Computed values

| Formula | Space group | Theory | Result |
|---|---|---|---|
| Hf2PdCu3Al2 | P3m1 | r2SCAN | Hf 5d partial density of states at the Fermi level per eV per Hf atom 0.60; Pd 4d partial density of states at the Fermi level per eV per Pd atom 0.14; Cu 3d partial density of states at the Fermi level per eV per Cu atom 0.088; Al 3p partial density of states at the Fermi level per eV per Al atom 0.25 |
| PdIn4Ga | I41/amd | r2SCAN | Pd 4d partial density of states at the Fermi level per eV per Pd atom 0.16; In 5s partial density of states at the Fermi level per eV per In atom 0.11; In 5p partial density of states at the Fermi level per eV per In atom 0.26; Ga 4s partial density of states at the Fermi level per eV per Ga atom 0.047; Ga 4p partial density of states at the Fermi level per eV per Ga atom 0.28 |
| Pt3MnLa2Si4 | P-4m2 | r2SCAN | La 5d partial density of states at the Fermi level per eV per La atom 0.46; La 4f partial density of states at the Fermi level per eV per La atom 0.085; Mn 3d partial density of states at the Fermi level per eV per Mn atom 0.51; Pt 5d partial density of states at the Fermi level per eV per Pt atom 0.20; Si 3p partial density of states at the Fermi level per eV per Si atom 0.29 |
| MnRh5Zn2 | I4/mmm | r2SCAN | Mn 3d partial density of states at the Fermi level per eV per Mn atom 0.66; Rh 4d partial density of states at the Fermi level per eV per Rh atom 1.01; Zn 3d partial density of states at the Fermi level per eV per Zn atom 0.022 |
| RuMoP | Pnma | r2SCAN | Mo 4d partial density of states at the Fermi level per eV per Mo atom 0.76; Ru 4d partial density of states at the Fermi level per eV per Ru atom 0.34; P 3p partial density of states at the Fermi level per eV per P atom 0.053 |
| NiMg11La | C2/m | r2SCAN | La 5d partial density of states at the Fermi level per eV per La atom 1.59; La 4f partial density of states at the Fermi level per eV per La atom 0.094; Ni 3d partial density of states at the Fermi level per eV per Ni atom 0.71 |
| IrRh3Ba2O12 | R3m | r2SCAN | Ba 5d partial density of states at the Fermi level per eV per Ba atom 0.056; Rh 4d partial density of states at the Fermi level per eV per Rh atom 0.79; Ir 5d partial density of states at the Fermi level per eV per Ir atom 1.26; O 2p partial density of states at the Fermi level per eV per O atom 0.31 |
| Ga2Sc2Y2O | I4/mmm | r2SCAN | Y 4d partial density of states at the Fermi level per eV per Y atom 0.49; Sc 3d partial density of states at the Fermi level per eV per Sc atom 0.13; Ga 4s partial density of states at the Fermi level per eV per Ga atom 0.004; Ga 4p partial density of states at the Fermi level per eV per Ga atom 0.079; O 2p partial density of states at the Fermi level per eV per O atom 0.012 |
| Al2Ga3Ag | C2/m | r2SCAN | Ag 4d partial density of states at the Fermi level per eV per Ag atom 0.059; Ga 4s partial density of states at the Fermi level per eV per Ga atom 0.12; Ga 4p partial density of states at the Fermi level per eV per Ga atom 0.27; Al 3p partial density of states at the Fermi level per eV per Al atom 0.25 |
| Sn2Al3RuLa3 | P-62m | r2SCAN | La 5d partial density of states at the Fermi level per eV per La atom 0.61; La 4f partial density of states at the Fermi level per eV per La atom 0.040; Ru 4d partial density of states at the Fermi level per eV per Ru atom 0.53; Al 3p partial density of states at the Fermi level per eV per Al atom 0.26; Sn 5s partial density of states at the Fermi level per eV per Sn atom 0.007; Sn 5p partial density of states at the Fermi level per eV per Sn atom 0.13 |
| ordered In0.75Al0.25 | P4/mmm | r2SCAN | In 5s partial density of states at the Fermi level per eV per In atom 0.12; In 5p partial density of states at the Fermi level per eV per In atom 0.28; Al 3p partial density of states at the Fermi level per eV per Al atom 0.26 |
| MgHfZr | I4mm | r2SCAN | Hf 5d partial density of states at the Fermi level per eV per Hf atom 0.59; Zr 4d partial density of states at the Fermi level per eV per Zr atom 0.62 |